DFT results

formula  space group  theory  remark  Pugh's ductility index (B/G)  longitudinal acoustic velocity [km s⁻¹]  transverse speed of sound [km s⁻¹]  mean acoustic wave velocity [km s⁻¹]  Debye temperature θD [K]  lower limit of lattice thermal conductivity [W/(m·K)]  measured
orthorhombic Mg2InVN4  Pmn2_1, orthorhombic  r2SCAN  -  2.28  7.20  3.79  4.23  539  1.5  -
V4MoSe9S  R3m  r2SCAN+rVV10  metallic, and in good metals electrons carry most of the heat  1.65  3.78  2.19  2.43  265  0.61  -
tetragonal MgCu4Zn8  I4/mmm, tetragonal  r2SCAN  metallic, and in good metals electrons carry most of the heat  2.15  4.86  2.61  2.91  361  0.97  -
rhombohedral Pt2AuIn4  R-3m, rhombohedral  r2SCAN  metallic, and in good metals electrons carry most of the heat  4.68  3.34  1.36  1.54  165  0.43  -
monoclinic Sr2UO5  P2_1/c, monoclinic  r2SCAN  -  2.45  4.86  2.50  2.80  329  0.85  -
tetragonal Hf2ZrInB  P4/mmm, tetragonal  r2SCAN  metallic, and in good metals electrons carry most of the heat  1.39  5.07  3.07  3.39  375  0.86  -
orthorhombic Sr3Ag3In8  Immm, orthorhombic  r2SCAN  metallic, and in good metals electrons carry most of the heat  1.61  3.60  2.10  2.33  234  0.50  -
C6H6CuN2O4  C2/c  r2SCAN+rVV10  -  2.37  4.44  2.31  2.58  361  1.1  -
orthorhombic Zr3Rh2PdZnAl2  Amm2, orthorhombic  r2SCAN  metallic, and in good metals electrons carry most of the heat  2.93  5.41  2.62  2.94  340  0.89  -
orthorhombic Sc6NiCu5  Cmmm, orthorhombic  r2SCAN  metallic, and in good metals electrons carry most of the heat  2.23  5.44  2.88  3.22  375  0.95  -
BiCuO3  Pnma  r2SCAN  -  1.29  3.50  2.16  2.38  291  0.73  -
monoclinic TiPN3  C2/c, monoclinic  r2SCAN  -  1.64  10.2  5.89  6.54  909  2.7  -
orthorhombic AgCrZrS4  Imma, orthorhombic  r2SCAN  -  3.02  5.12  2.45  2.76  300  0.74  -
orthorhombic KMnBr3  Pnma, orthorhombic  r2SCAN+U+rVV10  -  1.91  3.26  1.81  2.01  197  0.41  -
tetragonal Hf4AgAu  P4/mmm, tetragonal  r2SCAN  metallic, and in good metals electrons carry most of the heat  2.12  3.93  2.11  2.36  257  0.61  -
tetragonal MnGaAl  P4_2/mmc, tetragonal  r2SCAN  metallic, and in good metals electrons carry most of the heat  1.34  5.97  3.65  4.03  473  1.1  -
monoclinic Sr2GaGe3  Cm, monoclinic  r2SCAN  metallic, and in good metals electrons carry most of the heat  1.39  4.43  2.68  2.96  301  0.63  -
calcium carbonate-IIIb  P-1, triclinic  r2SCAN  -  1.98  6.34  3.48  3.88  509  1.4  CaCO3 (calcite, R-3c): longitudinal speed of sound 6.64 km/s, transverse speed of sound 3.36 km/s, Debye temperature 498.6 K (single crystal, 298 K, from elastic constants, Hill average from single-crystal elastic constants, ultrasonic pulse)
orthorhombic Sr3V2H2O5  Immm, orthorhombic  r2SCAN  -  1.51  6.82  4.05  4.48  578  1.6  -
monoclinic PtGeO4  C2/m, monoclinic  r2SCAN+rVV10  -  1.50  4.50  2.67  2.96  394  1.1  -
orthorhombic ordered Hf0.5Zr0.5Rh  Cmcm, orthorhombic  r2SCAN  metallic, and in good metals electrons carry most of the heat  2.93  4.88  2.36  2.65  302  0.78  -
tetragonal La2RuIr3Si4  P-4m2, tetragonal  r2SCAN  metallic, and in good metals electrons carry most of the heat  1.45  5.36  3.21  3.55  406  0.97  -
trigonal YAgTe2  P3m1, trigonal  r2SCAN+rVV10  -  3.89  3.33  1.46  1.65  155  0.35  -
monoclinic BaGe2F6  C2/c, monoclinic  r2SCAN  -  2.16  3.18  1.70  1.90  217  0.54  -